compound  symmetry  case  theory  remark  result
PdPt2Te4  C2/m  -  DFT-r2SCAN  -  n(Te 5p) per atom summed over filled states 4.1; band center ε_5p − E$_{F}$ of occupied Te states -4.02 eV
LaMg$_{3}$ (100) [Fm-3m]/HfO$_{2}$ (10-1) [P2$_{1}$/c]  -  -  r2SCAN+rVV10  -  minimum atom–atom distance between film and substrate 2.01 Å; interface dipole potential step ΔV 0.09 eV
La$_{2}$PTe  R3m  -  r2SCAN+rVV10  -  Re(ε) at 633 nm 7.7; imaginary part of the relative permittivity at 633 nm 3.7
Nd$_{2}$Tb$_{4}$O$_{10}$  C2/m  -  DFT-r2SCAN  4f levels left out  calculated lowest direct bandgap 4.26 eV
Mg6Ni2Ga  Immm  -  DFT-r2SCAN  -  CIELAB lightness 86; CIELAB red-green coordinate a* -1; CIELAB b* -1; CIELAB chroma C* 1
SnGaMo$_{4}$C$_{2}$  P-6m2  -  DFT-r2SCAN  -  Mo 4d partial density of states at the Fermi level per eV per Mo atom 0.94; Ga 4s partial density of states at the Fermi level per eV per Ga atom 0.035; Ga 4p partial density of states at the Fermi level per eV per Ga atom 0.21; Sn 5s partial density of states at the Fermi level per eV per Sn atom 0.060; Sn 5p partial density of states at the Fermi level per eV per Sn atom 0.21; C 2p partial density of states at the Fermi level per eV per C atom 0.12
Ti$_{2}$HfSiO$_{8}$  Imm2  keeping the HfTi$_{2}$GeO$_{8}$ lattice  DFT-HSE06  -  calculated direct band gap 3.347 eV
TlNiGaF6  P312  neutral Tl interstitial, 27-atom cell  WC  -  total spin moment m$_{s}$ of the cell 5 Bohr magnetons; maximum spin magnetic moment on a single atom 1.544 Bohr magnetons
HfLiRbS$_{3}$  Cmcm  T/K = 300  DFT-r2SCAN  -  phonon thermal conductivity (κ$_{ph}$) 2.7 W/m-K; κ$_{L}$ (isotopically pure) 2.7 W/m-K; phonon thermal conductivity κ$_{ph}$ in grains of size 100 nm 2.0 W/m-K; thermal diffusivity α (lattice only) 1.7 mm²/s; C$_{V}$/V 1.62 MJ/(m³ K); heat-capacity-weighted anharmonic linewidth (% of frequency) 2.8
InFe$_{2}$BiO$_{6}$  R3  T/K = 300  r2SCAN+U  -  size of cubic forces relative to harmonic forces in per cent for classical thermal motion 16; percentage share of four-phonon interactions in the scattering of heat-conducting phonons 6; coherence contribution to lattice thermal conductivity in percent 11
Mg$_{8}$Sr$_{3}$Na  R3m  -  DFT-r2SCAN  -  N(E$_{F}$) 0.64 per eV per atom
PrAu2In4  Pnma  (011) surface  DFT-r2SCAN  perhaps lowered by a distortion  surface energy 0.87 J/m^2